monoclinic KLuO<sub>8</sub>W<sub>2</sub> in C2/c, #15
functional: B3LYP
remark: the highest polar mode's
TO phonon at Γ: 928 cm⁻¹

Ba2H3Br in P-3m1, electrons
functional: r²SCAN + spin-orbit coupling
Seebeck coefficient at 600 K (doping 1e+18 per cm³): -619 μV/K
Seebeck coefficient at 600 K (doping 1e+19 per cm³): -421 μV/K
Seebeck coefficient at 600 K (doping 1e+20 per cm³): -230 μV/K
Seebeck coefficient at 600 K (doping 1e+21 per cm³): -88 μV/K

orthorhombic Li<sub>2</sub>O<sub>3</sub>Ta in Fddd, #70
functional: r2SCAN
vibrational free energy (50 K): 67 meV/atom
vibrational free energy (100 K): 65 meV/atom
vibrational free energy (200 K): 58 meV/atom
vibrational free energy (298 K): 42 meV/atom
vibrational free energy (600 K): -40 meV/atom
vibrational free energy (1000 K): -205 meV/atom

tetragonal AuPd<sub>4</sub>Pt<sub>4</sub> in I4/mmm, #139
functional: r2SCAN
plasma frequency: 6.02 eV
rms Fermi velocity: 3.83 ×10⁵ m/s
resistivity times mean free path: 6.55 ×10⁻¹⁶ Ω m²
lowest plasma frequency: 5.89 eV
highest plasma frequency: 6.08 eV
resistivity times mean free path along best axis: 6.46 ×10⁻¹⁶ Ω m²

amorphous Sn<sub>27.2</sub>In<sub>4.1</sub>Si<sub>2.7</sub>O<sub>66</sub>
functional: r²SCAN+rVV10
remark: a learned potential made the glass
harmonic heat capacity (100 K): 0.159 J/(g K)
harmonic heat capacity (150 K): 0.238 J/(g K)
harmonic heat capacity (200 K): 0.301 J/(g K)
harmonic heat capacity (250 K): 0.348 J/(g K)
harmonic heat capacity (300 K): 0.384 J/(g K)
harmonic heat capacity (400 K): 0.430 J/(g K)

trigonal Ca(SCN)<sub>2</sub>·4H<sub>2</sub>O in P3<sub>2</sub>21, #154
functional: r²SCAN+rVV10
energy of formation: -0.88 eV per atom

ErOsB4 in Pbam
functional: r2SCAN
volume: 10.0 Å³ per atom

amorphous SiO<sub>2</sub>/Ru<sub>3</sub>Ti interface
functional: r²SCAN with HSE06 band edges
remark: a learned potential made the glass; doubtful
hole barrier: 5.01 eV

trigonal Mg<sub>3</sub>Sb<sub>2</sub>
functional: optB86b-vdW
net moment: 0.00 μB per atom

tetragonal Mg<sub>2</sub>O<sub>3</sub>Zn in I4/mmm, #139, +1.6% uniaxial deformation along [001]
functional: PET-OMat-S+D3(BJ) (machine-learned potential)
energy relative to the unstrained cell: 1.591 meV/atom
uniaxial stress, positive in tension: 3.226 GPa

monoclinic Cl<sub>2</sub>F<sub>4</sub>Rb<sub>2</sub>Ru in C2/m, #12
functional: r²SCAN+rVV10
energy above hull: 25 meV/atom
cohesive energy: 3.87 eV/atom
density: 3.81 g/cm³

MgHf6In in P4/mmm
functional: r2SCAN
mean interband ε2 from 800 to 2500 nm: 50